a-Si₂₃.₆La₄.₄Zr₃.₄P₂.₄O₆₆.₃; r²SCAN+rVV10 (remark: a learned potential made the glass); high-frequency dielectric constant ε_∞: 2.61; static dielectric constant ε_0: 6.78
a-In₂₈.₁Hf₈Sn₁.₉O₆₂; r²SCAN+rVV10 (remark: a learned potential made the glass); high-frequency dielectric constant ε_∞: 4.38; static dielectric constant ε_0: 16.5
a-Sn₁₆.₅In₁₁.₇Ga₈.₄O₆₃.₃; r²SCAN+rVV10 (remark: a learned potential made the glass); high-frequency dielectric constant ε_∞: 4.20; static dielectric constant ε_0: 16.0
amorphous Sc36Al35Hf29 oxide; r²SCAN+rVV10 (remark: a learned potential made the glass); high-frequency dielectric constant ε_∞: 3.76; static dielectric constant ε_0: 18.2
a-Zr₂₀.₄Y₁₀.₇Ta₃.₅O₆₅.₅; r²SCAN+rVV10 (remark: a learned potential made the glass); high-frequency dielectric constant ε_∞: 4.44; static dielectric constant ε_0: 23.6
a-SiCN:H (55 at.% Si, 12 at.% C, 28 at.% N and 5 at.% H, ρ = 2.424 g/cm³); r²SCAN+rVV10 (remark: a learned potential made the glass); high-frequency dielectric constant ε_∞: 7.84; static dielectric constant ε_0: 11.7